Computed values

According to HSEsol, NiSnF6 [R-3] has a volume of the conventional unit cell (hexagonal axes) of 316.9 Å³, a number of formula units Z of 3 and a volume per atom of 13.20 Å³.
At the DFT (PBEsol) level, beta-cristobalite SiO₂ [No. 227] shows a volume of the conventional unit cell of 417.5 Å³ and a number of atoms in the cell of 24.
At the r2SCAN meta-GGA level, ScGaGe₂ [No. 123] shows a volume of the conventional unit cell of 70.80 Å³, a number of atoms in the cell of 4 and a volume per atom of 17.70 Å³.
According to r2SCAN meta-GGA, WAu₃ [No. 225] has a volume of the conventional unit cell of 271.4 Å³, a number of formula units Z of 4 and a volume per atom of 16.96 Å³.
According to SCAN, A15 Zr₃Au has a volume of the conventional unit cell (8 atoms) of 164.5 Å³.
At the r2SCAN meta-GGA level, Yb₂S₃ [No. 62] shows a volume of the conventional unit cell of 419.0 Å³ and a number of atoms in the cell of 20.
At the DFT (PBE) level, Fe₂Co₂Ni₃ [No. 107] shows a volume of the conventional unit cell of 155.4 Å³ and a number of atoms in the cell of 14.
According to PET-OMat-S (machine-learned potential), Ti₃S₂ [No. 155] has a volume of the conventional unit cell (hexagonal axes, 15 atoms) of 249.5 Å³.
According to r2SCAN meta-GGA, LiFe₂Si [No. 225] (remark: doubtful) has a volume of the conventional unit cell of 187.4 Å³, a number of atoms in the cell of 16 and a volume per atom of 11.71 Å³.
At the PET-OMat-S (machine-learned potential) level, Na4ZnAsP [R3m] shows a volume of the conventional unit cell (hexagonal axes, 21 atoms) of 552.6 Å³ and a volume per atom of 26.32 Å³.
According to r2SCAN meta-GGA, Mg2YGe2 [I4/mmm] has a volume of the conventional unit cell of 208.7 Å³ and a number of atoms in the cell of 10.
At the r2SCAN+rVV10 level, SrLa2SnN [P4/mmm] shows a volume of the conventional unit cell (Z = 1) of 133.9 Å³.
According to optPBE-vdW, Zr₂TiGeO₈ [No. 47] has a volume of the conventional unit cell of 142.3 Å³ and a number of atoms in the cell of 12.
At the SevenNet-l3i5 (machine-learned potential) level, BaPbHf₂O₆ [No. 123] shows a volume of the conventional unit cell (10 atoms) of 146.1 Å³ and a volume per atom of 14.61 Å³.
At the HSE06 hybrid DFT level, Hf₃W₂ [No. 166] shows a volume of the conventional unit cell (hexagonal axes, Z = 3) of 293.0 Å³.
According to r2SCAN meta-GGA, MnPd₃Cu₄ [No. 25] has a volume of the conventional unit cell (8 atoms) of 105.8 Å³ and a volume per atom of 13.22 Å³.
At the PET-OMat-S+D3(BJ) (machine-learned potential) level, Al₄S₄IClBr₂ [No. 1] shows a volume of the conventional unit cell of 316.9 Å³ and a number of formula units Z of 1.
At the DFT (PBEsol) level, Sn₂Pb₂Se₃Te [No. 123] shows a volume of the conventional unit cell (8 atoms) of 230.4 Å³.
According to r2SCAN+rVV10, SnSi2S6 [Fdd2] has a volume of the conventional unit cell (Z = 8) of 1809 Å³.
According to r2SCAN+rVV10, RbNa₃Tl₂I₆ [No. 12] has a volume of the conventional unit cell of 916.6 Å³ and a number of formula units Z of 2.
According to r2SCAN meta-GGA, inverse spinel Mg2TiO4 [Imma] has a volume of the conventional unit cell of 299.7 Å³ and a number of formula units Z of 4.
According to r2SCAN meta-GGA, Fe2P-type Pt₂Ge has a volume of the conventional unit cell (Z = 3) of 139.3 Å³ and a volume per atom of 15.48 Å³.
According to DFT (PBEsol), Co₂AgCuSn₄ [No. 10] has a volume of the conventional unit cell of 145.8 Å³, a number of formula units Z of 1 and a volume per atom of 18.22 Å³.
At the r2SCAN meta-GGA level, Cs₂Be₂BrCl₅ [No. 8] shows a volume of the conventional unit cell of 592.1 Å³ and a number of formula units Z of 2.